crystal  space group  functional  formation enthalpy [eV per atom]
hexagonal ZrPtP  P-6m2, hexagonal  r2SCAN meta-GGA  -1.22
Ag2ZnF6  P21/c  r2SCAN meta-GGA  -1.68
tetragonal BaMg2Ge  P4/nmm, tetragonal  r2SCAN meta-GGA  -0.39
monoclinic Tb3As2S  C2/m, monoclinic  r2SCAN+rVV10  -2.05